Calculated properties

SCAN gives AgCu3Ga2 in P3m1 a unit cell volume of 82.38 Å³, a number of atoms in the cell of 6 and a volume per atom of 13.73 Å³.
DFT (LDA) gives hexagonal TiMoS4 in No. 187 a volume of the unit cell (6 atoms) of 103.2 Å³ and a volume per atom of 17.20 Å³.
r²SCAN+rVV10 predicts that triclinic LaVS4 in No. 2 has a unit-cell volume of 1543 Å³, a number of formula units Z of 12 and a volume per atom of 21.43 Å³.
DFT-HSE06 predicts that hexagonal Ti4HfSiN2 in No. 187 has a conventional cell volume (8 atoms) of 107.0 Å³.
DFT-PBEsol gives cubic BaSrTiZrO6 in No. 216 a unit cell volume of 531.1 Å³ and a number of formula units Z of 4.
DFT-PBE gives vacancy-ordered double perovskite Rb2TeCl6 in Fm-3m a conventional cell volume (Z = 4) of 1181 Å³.
DFT-r2SCAN gives Nb8Ag in I4/mmm a unit cell volume of 323.8 Å³, a number of formula units Z of 2 and a volume per atom of 17.99 Å³.
DFT-PBEsol gives hexagonal WMo3Ru4 in No. 187 a unit cell volume of 114.9 Å³, a number of formula units Z of 1 and a volume per atom of 14.36 Å³.
DFT (LDA) predicts that tetragonal diiron boride in No. 140 has a volume of the conventional unit cell (12 atoms) of 98.80 Å³.
r²SCAN+rVV10 gives rhombohedral Sn3Ir2Te3 in No. 148 a volume of the unit cell (hexagonal axes, Z = 6) of 1238 Å³.
r²SCAN+U predicts that tetragonal TiSn2O4 in No. 135 has a volume of the conventional unit cell of 432.6 Å³ and a number of atoms in the cell of 28.
PET-MAD-S 1.6 (machine-learned potential) predicts that monoclinic W3GeSi5 in No. 8 has a conventional cell volume of 245.1 Å³, a number of atoms in the cell of 18 and a volume per atom of 13.62 Å³.
DFT-r2SCAN gives Sr3Nb2O8 in R-3m a unit-cell volume (hexagonal axes, Z = 3) of 611.3 Å³ and a volume per atom of 15.68 Å³.
DFT-PBEsol gives Ca3Ag2AuPSb2 in Pm a cell volume V of 198.4 Å³ and a number of atoms in the cell of 9.
DFT-r2SCAN predicts that monoclinic C4H7BrINTe2 in No. 9 has a cell volume V (64 atoms) of 1071 Å³.
DFT-r2SCAN gives tetragonal Pd5InSn in No. 123 a unit-cell volume (Z = 1) of 121.1 Å³.
DFT-r2SCAN gives SrO2 in C2/c a cell volume V of 175.6 Å³ and a number of atoms in the cell of 12.
SevenNet-l3i5 (machine-learned potential) gives BaGa2B2O7 in R32 a unit-cell volume (hexagonal axes) of 580.6 Å³, a number of formula units Z of 3 and a volume per atom of 16.13 Å³.
r²SCAN+rVV10 gives monoclinic BaAuScTe3 in No. 12 a volume of the unit cell (Z = 4) of 739.4 Å³.
DFT-r2SCAN gives monoclinic Zn2Sc2O5 in No. 7 a unit-cell volume of 841.7 Å³ and a number of formula units Z of 8.
r²SCAN+rVV10 gives orthorhombic YAlC in No. 63 a unit cell volume of 195.2 Å³ and a number of atoms in the cell of 12.
rVV10 predicts that trigonal Sn2Sb2STe4 in No. 164 has a cell volume (9 atoms) of 288.9 Å³.
DFT-HSE06 predicts that cubic HfZrMoRh in No. 216 has a volume of the conventional unit cell (16 atoms) of 280.5 Å³ and a volume per atom of 17.53 Å³.
DFT-r2SCAN predicts that eta-molybdenum monocarbide has a unit-cell volume of 124.1 Å³ and a number of atoms in the cell of 12.